Q: What does HSE06 give for KRuO3 in P21/m (remark: another spin order may be lower)?
A: The magnetic moment is 1.0 μB per formula unit.

Q: What does HSE06 give for SnRuK₂H₆ in Fm-3m, No. 225?
A: The total spin moment is 0.00 μB/formula unit.

Q: What does r2SCAN give for InCo₅Mg₂B₂ in P4/mbm, No. 127?
A: The net moment per formula unit is 0.00 μB.

Q: What does r²SCAN+rVV10 give for PtTl₂SiSe₄ in I4/mcm, No. 140?
A: The total spin moment per formula unit is 0.00 μB.

Q: What does r2SCAN give for OsTbB₂ in Pnma, No. 62 (remark: 4f moments left out)?
A: The magnetic moment per formula unit is 0.00 μB.

Task: estimate the r2SCAN result for Ni₂LaGeAs in P4/nmm, No. 129.
Answer: magnetic moment 0.00 μB/formula unit

Q: What does PBE give for PtYCa₂ in Pnma, No. 62?
A: The net moment is 0.00 μB/formula unit.

Q: What does r²SCAN+rVV10 give for Li₂SiTeO₆ in C222₁, No. 20?
A: The net magnetic moment is 0.00 μB per formula unit.